Simulation summary

Calculations on HgMn3O7 in R-3 with r2SCAN+U yield a Hg 5d orbital occupancy per atom of 9.8, a centre of gravity of the occupied Hg 5d states with respect to the top of the valence band of -4.98 eV, a Mn 3d orbital occupancy per atom of 4.8, a centre of gravity of the occupied Mn 3d states with respect to the top of the valence band of -3.99 eV, an O 2p orbital occupancy per atom of 4.9 and a centre of gravity of the occupied O 2p states with respect to the top of the valence band of -3.05 eV.
Calculations on Au2Te3Zr in C2/m, #12 with r2SCAN+rVV10 yield a Te 5p orbital occupancy per atom of 4.4 and a centre of gravity of the occupied Te 5p states with respect to the top of the valence band of -3.17 eV.
With r2SCAN+U, we obtain for Cs2NiPd3F12 in C2/m a Cs 5p orbital occupancy per atom of 6.0, a centre of gravity of the occupied Cs 5p states with respect to the top of the valence band of -6.98 eV, a Ni 3d orbital occupancy per atom of 8.1, a centre of gravity of the occupied Ni 3d states with respect to the top of the valence band of -2.91 eV, a Pd 4d orbital occupancy per atom of 8.0 and a centre of gravity of the occupied Pd 4d states with respect to the top of the valence band of -2.83 eV.
With r2SCAN+U, we obtain for BiFeO3 (bismuth ferrite) in R-3, #148 a Bi 6s orbital occupancy per atom of 1.6, a centre of gravity of the occupied Bi 6s states with respect to the top of the valence band of -8.62 eV, a Bi 6p orbital occupancy per atom of 1.5, a centre of gravity of the occupied Bi 6p states with respect to the top of the valence band of -3.38 eV, a Fe 3d orbital occupancy per atom of 5.6 and a centre of gravity of the occupied Fe 3d states with respect to the top of the valence band of -5.77 eV.